With r2SCAN+rVV10, we obtain for BaB4O7 in R-3 a unit cell volume (hexagonal axes) of 415.8 Å³ and a number of formula units Z of 3.
Calculations on Be2Ru in P63/mmc with DFT-r2SCAN yield a unit cell volume of 113.5 Å³ and a number of formula units Z of 4.
Calculations on BaSrMg2Bi4 in I4mm with MACE-MPA-0 (machine-learned potential) yield a volume of the conventional unit cell of 546.1 Å³ and a number of atoms in the cell of 16.
Calculations on Bi2Sb2Te3 in R-3m with r2SCAN+D4 yield a volume of the conventional unit cell (hexagonal axes, Z = 3) of 712.3 Å³ and a volume per atom of 33.92 Å³.
With PET-MAD-S 1.6 (machine-learned potential), we obtain for In2GaAs3 in P3m1 a conventional cell volume (Z = 1) of 159.5 Å³.
Calculations on Nb2Co7 in C2/m with DFT-PBEsol yield a cell volume V of 209.9 Å³, a number of formula units Z of 2 and a volume per atom of 11.66 Å³.
With DFT-r2SCAN, we obtain for ZrAl2 in Fd-3m a cell volume of 421.4 Å³ and a number of atoms in the cell of 24.
Calculations on ordered Mn3Al0.25Ga0.75 in Im-3m with DFT-PBEsol yield a cell volume V of 368.7 Å³ and a number of atoms in the cell of 32.